DFT results

Ca₃Ru₂Ge₇ (space group Cmmm)
functional: DFT (r2SCAN)
Drude plasma frequency: 4.02 eV
root mean square (RMS) electron velocity on the Fermi surface: 5.55 ×10⁵ m/s
ρ·λ: 17.7 ×10⁻¹⁶ Ω m²
smallest principal plasma frequency: 2.38 eV
ω_p,max: 4.80 eV
product of resistivity and electron mean free path along the most favourable axis: 12.2 ×10⁻¹⁶ Ω m²

Cs₂VI₅Cl (space group Cm)
functional: r2SCAN+U+rVV10
Drude plasma frequency: 0.33 eV
root mean square (RMS) electron velocity on the Fermi surface: 0.94 ×10⁵ m/s
ρ·λ: 493 ×10⁻¹⁶ Ω m²
smallest principal plasma frequency: 0.27 eV
ω_p,max: 0.39 eV
product of resistivity and electron mean free path along the most favourable axis: 417 ×10⁻¹⁶ Ω m²

LiRuAs (space group P4/nmm)
functional: DFT (r2SCAN)
Drude plasma frequency: 3.14 eV
root mean square (RMS) electron velocity on the Fermi surface: 4.45 ×10⁵ m/s
ρ·λ: 23.2 ×10⁻¹⁶ Ω m²
smallest principal plasma frequency: 1.02 eV
ω_p,max: 3.78 eV
product of resistivity and electron mean free path along the most favourable axis: 16.0 ×10⁻¹⁶ Ω m²

Y5Ni2Ge (space group I4/mcm)
functional: DFT (r2SCAN)
Drude plasma frequency: 2.03 eV
root mean square (RMS) electron velocity on the Fermi surface: 2.04 ×10⁵ m/s
ρ·λ: 26.6 ×10⁻¹⁶ Ω m²
smallest principal plasma frequency: 1.98 eV
ω_p,max: 2.13 eV
product of resistivity and electron mean free path along the most favourable axis: 26.2 ×10⁻¹⁶ Ω m²

BaSrPdSi₃ (space group Fmmm)
functional: DFT (r2SCAN)
Drude plasma frequency: 2.61 eV
root mean square (RMS) electron velocity on the Fermi surface: 3.45 ×10⁵ m/s
ρ·λ: 30.4 ×10⁻¹⁶ Ω m²
smallest principal plasma frequency: 1.43 eV
ω_p,max: 3.20 eV
product of resistivity and electron mean free path along the most favourable axis: 20.5 ×10⁻¹⁶ Ω m²

Ba₂Cu₄InGe₃ (space group P4̄m2)
functional: DFT (r2SCAN)
Drude plasma frequency: 4.55 eV
root mean square (RMS) electron velocity on the Fermi surface: 5.92 ×10⁵ m/s
ρ·λ: 14.6 ×10⁻¹⁶ Ω m²
smallest principal plasma frequency: 3.58 eV
ω_p,max: 4.97 eV
product of resistivity and electron mean free path along the most favourable axis: 12.2 ×10⁻¹⁶ Ω m²

BaSr₂Ga₂Sn₂ (space group Immm)
functional: DFT (r2SCAN)
Drude plasma frequency: 2.32 eV
root mean square (RMS) electron velocity on the Fermi surface: 4.83 ×10⁵ m/s
ρ·λ: 45.9 ×10⁻¹⁶ Ω m²
smallest principal plasma frequency: 1.05 eV
ω_p,max: 2.90 eV
product of resistivity and electron mean free path along the most favourable axis: 28.7 ×10⁻¹⁶ Ω m²

Mg₂Ir₅Si₃ (space group Cmc2₁)
functional: DFT (r2SCAN)
Drude plasma frequency: 2.48 eV
root mean square (RMS) electron velocity on the Fermi surface: 3.07 ×10⁵ m/s
ρ·λ: 27.6 ×10⁻¹⁶ Ω m²
smallest principal plasma frequency: 1.94 eV
ω_p,max: 2.91 eV
product of resistivity and electron mean free path along the most favourable axis: 22.3 ×10⁻¹⁶ Ω m²

ScAuSi (space group P6̄2m)
functional: DFT (r2SCAN)
Drude plasma frequency: 1.48 eV
root mean square (RMS) electron velocity on the Fermi surface: 2.49 ×10⁵ m/s
ρ·λ: 60.7 ×10⁻¹⁶ Ω m²
smallest principal plasma frequency: 1.09 eV
ω_p,max: 2.04 eV
product of resistivity and electron mean free path along the most favourable axis: 34.6 ×10⁻¹⁶ Ω m²

Y2Ni3PtGa4 (space group P-4m2)
functional: DFT (r2SCAN)
Drude plasma frequency: 4.28 eV
root mean square (RMS) electron velocity on the Fermi surface: 4.51 ×10⁵ m/s
ρ·λ: 13.1 ×10⁻¹⁶ Ω m²
smallest principal plasma frequency: 2.98 eV
ω_p,max: 4.80 eV
product of resistivity and electron mean free path along the most favourable axis: 10.5 ×10⁻¹⁶ Ω m²

Y₂Rh₃PdGa₄ (space group P4̄m2)
functional: DFT (r2SCAN)
Drude plasma frequency: 4.46 eV
root mean square (RMS) electron velocity on the Fermi surface: 5.23 ×10⁵ m/s
ρ·λ: 13.7 ×10⁻¹⁶ Ω m²
smallest principal plasma frequency: 3.60 eV
ω_p,max: 4.83 eV
product of resistivity and electron mean free path along the most favourable axis: 11.1 ×10⁻¹⁶ Ω m²

Y6Sc2Al (space group P42/mnm)
functional: DFT (r2SCAN)
Drude plasma frequency: 1.41 eV
root mean square (RMS) electron velocity on the Fermi surface: 1.51 ×10⁵ m/s
ρ·λ: 40.6 ×10⁻¹⁶ Ω m²
smallest principal plasma frequency: 1.02 eV
ω_p,max: 1.96 eV
product of resistivity and electron mean free path along the most favourable axis: 22.1 ×10⁻¹⁶ Ω m²

NiP3 (space group Im-3)
functional: DFT (r2SCAN)
Drude plasma frequency: 2.67 eV
root mean square (RMS) electron velocity on the Fermi surface: 2.88 ×10⁵ m/s
ρ·λ: 21.5 ×10⁻¹⁶ Ω m²

ordered MnAs₀.₅P₀.₅ (space group Pmmn)
functional: DFT (r2SCAN)
Drude plasma frequency: 2.74 eV
root mean square (RMS) electron velocity on the Fermi surface: 3.10 ×10⁵ m/s
ρ·λ: 22.9 ×10⁻¹⁶ Ω m²
smallest principal plasma frequency: 2.18 eV
ω_p,max: 3.09 eV
product of resistivity and electron mean free path along the most favourable axis: 17.9 ×10⁻¹⁶ Ω m²

Nb₄InC₂S (space group P6̄m2)
functional: DFT (r2SCAN)
Drude plasma frequency: 4.39 eV
root mean square (RMS) electron velocity on the Fermi surface: 5.58 ×10⁵ m/s
ρ·λ: 15.1 ×10⁻¹⁶ Ω m²
smallest principal plasma frequency: 2.10 eV
ω_p,max: 5.17 eV
product of resistivity and electron mean free path along the most favourable axis: 11.2 ×10⁻¹⁶ Ω m²

Au₅Sb (space group P6̄2m)
functional: DFT (r2SCAN)
Drude plasma frequency: 5.98 eV
root mean square (RMS) electron velocity on the Fermi surface: 9.71 ×10⁵ m/s
ρ·λ: 13.9 ×10⁻¹⁶ Ω m²
smallest principal plasma frequency: 5.52 eV
ω_p,max: 6.81 eV
product of resistivity and electron mean free path along the most favourable axis: 11.7 ×10⁻¹⁶ Ω m²

Mn₅Al₂B₂ (space group Cmce)
functional: DFT (r2SCAN)
Drude plasma frequency: 1.86 eV
root mean square (RMS) electron velocity on the Fermi surface: 2.02 ×10⁵ m/s
ρ·λ: 30.9 ×10⁻¹⁶ Ω m²
smallest principal plasma frequency: 1.35 eV
ω_p,max: 2.14 eV
product of resistivity and electron mean free path along the most favourable axis: 25.1 ×10⁻¹⁶ Ω m²

Ti₆PtTe₂ (space group P6̄2m)
functional: DFT (r2SCAN)
Drude plasma frequency: 2.53 eV
root mean square (RMS) electron velocity on the Fermi surface: 2.70 ×10⁵ m/s
ρ·λ: 21.4 ×10⁻¹⁶ Ω m²
smallest principal plasma frequency: 1.46 eV
ω_p,max: 3.87 eV
product of resistivity and electron mean free path along the most favourable axis: 9.36 ×10⁻¹⁶ Ω m²

YbNi4Au (space group F-43m)
functional: DFT (r2SCAN)
Drude plasma frequency: 3.02 eV
root mean square (RMS) electron velocity on the Fermi surface: 1.60 ×10⁵ m/s
ρ·λ: 13.3 ×10⁻¹⁶ Ω m²
transport spin polarization: 26 %

LaCuAuIn (space group F4̄3m)
functional: DFT (r2SCAN)
Drude plasma frequency: 4.55 eV
root mean square (RMS) electron velocity on the Fermi surface: 6.77 ×10⁵ m/s
ρ·λ: 16.7 ×10⁻¹⁶ Ω m²

WRh₂Ir (space group Ama2)
functional: DFT (r2SCAN)
Drude plasma frequency: 4.32 eV
root mean square (RMS) electron velocity on the Fermi surface: 3.82 ×10⁵ m/s
ρ·λ: 11.1 ×10⁻¹⁶ Ω m²
smallest principal plasma frequency: 4.25 eV
ω_p,max: 4.42 eV
product of resistivity and electron mean free path along the most favourable axis: 10.6 ×10⁻¹⁶ Ω m²

La₂₁Mn₈C₁₂Sb₇ (space group Fm3̄m)
functional: DFT (r2SCAN)
Drude plasma frequency: 1.10 eV
root mean square (RMS) electron velocity on the Fermi surface: 1.46 ×10⁵ m/s
ρ·λ: 64.7 ×10⁻¹⁶ Ω m²

Ba₂MgRh₂ (space group Immm)
functional: DFT (r2SCAN)
Drude plasma frequency: 3.60 eV
root mean square (RMS) electron velocity on the Fermi surface: 6.19 ×10⁵ m/s
ρ·λ: 23.9 ×10⁻¹⁶ Ω m²
smallest principal plasma frequency: 3.31 eV
ω_p,max: 3.82 eV
product of resistivity and electron mean free path along the most favourable axis: 21.2 ×10⁻¹⁶ Ω m²

MgIrCuSn (space group F4̄3m)
functional: DFT (r2SCAN)
Drude plasma frequency: 6.82 eV
root mean square (RMS) electron velocity on the Fermi surface: 8.58 ×10⁵ m/s
ρ·λ: 9.31 ×10⁻¹⁶ Ω m²